Simulation summary

IrCdKH<sub>6</sub> (F-43m, No. 216); BLYP+D3(BJ)+SOC; cell volume V (Z = 4) 374.9 Å³
Sr3GeO (Imma); MACE-MPA-0 (machine-learned potential); cell volume (20 atoms) 515.9 Å³